Computed values

r2SCAN+rVV10 predicts that tetragonal rubidium beryllium chloride (Rb₃BeCl₅) [I4/mcm] has a valence-band separation Ev1 − Ev2 of 0.00 eV.
DFT-PBEsol predicts that a neutral Ba vacancy in Ba2MgCu2 [P4/mbm] (40-atom cell, from the pure elements) has a formation energy of 1.91 eV.